Calculated properties

crystal & symmetry & theory & result \\
\hline
KAu3Tl2As2 & R-3m & r2SCAN+rVV10 & cell volume V (hexagonal axes) 616.3 Å³; number of atoms in the cell 24 \\
Au$_{5}$PdMg$_{4}$ & P4/mmm & r2SCAN & cell volume V (Z = 1) 172.2 Å³; volume per atom 17.22 Å³ \\
Mo2Ru2CP3 & P3m1 & PET-MAD-S 1.6 (machine-learned potential) & cell volume V 105.0 Å³; number of atoms in the cell 8 \\
OsU$_{2}$Si & I4/mmm & r2SCAN & cell volume V 140.0 Å³; number of formula units Z 2; volume per atom 17.50 Å³ \\